Calculated properties

formula, symmetry, method, result
Ca4RuGa, C2/c, DFT (r2SCAN), λ_dip (reflectance) 390 nm; dip reflectivity R_dip 46 %
Cs2NaCeCl6, Fm-3m, r2SCAN+U, average Bader volume of Cs 41.2 Å³; average Bader volume of Na 8.8 Å³; average Bader volume of Ce 19.5 Å³; average Bader volume of Cl 36.1 Å³